First-principles data

CdIn2SiN4 in I-42m by HSE06 => frequency of the lowest Γ-point optical mode (negative values denote imaginary frequencies) 126.0 cm-1
Yb4As2O in I4/mmm by r2SCAN => elastic stiffness constant C11 156 GPa, elastic stiffness constant C12 25.7 GPa, elastic stiffness constant C13 31.7 GPa, elastic stiffness constant C33 138 GPa, elastic stiffness constant C44 37.6 GPa, elastic stiffness constant C66 42.0 GPa
BiScO4 in Cmmm by r2SCAN => average phonon frequency of the Bi atoms 155 cm-1, average phonon frequency of the Sc atoms 267 cm-1, average phonon frequency of the O atoms 412 cm-1
amorphous SiO2/largely crystalline HfO2 with a layer of Zr-Dy oxide containing 75% Zr and 25% Dy by r2SCAN with HSE06's opening (remark: a learned potential made the glass; 4f levels left out) => calculated band gap of the slab 5.136 eV
AcBeAlO4 in I-4 by r2SCAN => E_f -3.32 eV atom⁻¹
RuIn3(100) [P42/mnm] grown on Si2N2O(110) [Cmc21] by r2SCAN+rVV10 with HSE06 band edges => E_v(RuIn3) - E_v(Si2N2O) 1.92 eV, E_c(RuIn3) - E_c(Si2N2O) -4.17 eV
Ti3Se in Cmcm, on the lattice of Ti3S by MACE-MPA-0 (machine-learned potential) => frequency of the lowest Γ-point optical mode (negative values denote imaginary frequencies) 103.1 cm-1
BaIn2P2 in P21/m, at 300 K by r2SCAN+rVV10 => median mean free path Λ of thermal energy carriers 30 nm, median phonon group velocity (heat-carrying modes) 1.7 km/s, median relaxation time τ of the heat carriers 18 ps